Computed values

Ga3In3As4Sb2 (Cm, No. 8) | vdW-DF | volume of the conventional unit cell: 735.5 Å³ | number of formula units Z: 2
AlAgP2S6 (C2, No. 5) | r2SCAN+D4 | volume of the conventional unit cell: 407.6 Å³ | number of atoms in the cell: 20
Pb6PtPdSr2 (Amm2, No. 38) | PBEsol | volume of the conventional unit cell: 572.3 Å³ | number of atoms in the cell: 20 | volume per atom: 28.62 Å³
FeNb2VSe10 (Pm) | r2SCAN+rVV10 | volume of the conventional unit cell: 303.4 Å³ | number of atoms in the cell: 14 | volume per atom: 21.67 Å³
GaMg (P-6m2, No. 187) | r2SCAN | volume of the conventional unit cell (Z = 1): 38.65 Å³
AgBSe2 (I-42d) | SevenNet-l3i5 (machine-learned potential) | volume of the conventional unit cell (Z = 4): 312.6 Å³ | volume per atom: 19.54 Å³
InCu3Mg3 (R-3m, No. 166) | r2SCAN | volume of the conventional unit cell (hexagonal axes): 366.8 Å³ | number of formula units Z: 3
GaAlNP (P3m1) | r2SCAN | volume of the conventional unit cell (Z = 2): 121.6 Å³
W2SeS3 (P63/mmc) | r2SCAN+rVV10 | volume of the conventional unit cell (24 atoms): 450.5 Å³
Ba2Zn3 (P-3m1) | vdW-DF-cx | volume of the conventional unit cell (5 atoms): 144.6 Å³
Y4InN5 (Immm) | PET-OMat-S (machine-learned potential) | volume of the conventional unit cell: 288.7 Å³ | number of atoms in the cell: 20
Pt9MnZr2 (P4/mmm, No. 123) | HISS | volume of the conventional unit cell (12 atoms): 188.2 Å³
Al2Te3 (Cc) | r2SCAN+rVV10 | volume of the conventional unit cell (Z = 4): 634.4 Å³ | volume per atom: 31.72 Å³
AlGa2AgLa (I-4m2, No. 119) | PBEsol+D3 | volume of the conventional unit cell (Z = 2): 195.7 Å³
Ga2InAs3 (P3m1) | PET-OMAD-S+D3(BJ) (machine-learned potential) | volume of the conventional unit cell (6 atoms): 142.7 Å³
Ir3Pt5P3 (R3m) | r2SCAN | volume of the conventional unit cell (hexagonal axes): 505.9 Å³ | number of atoms in the cell: 33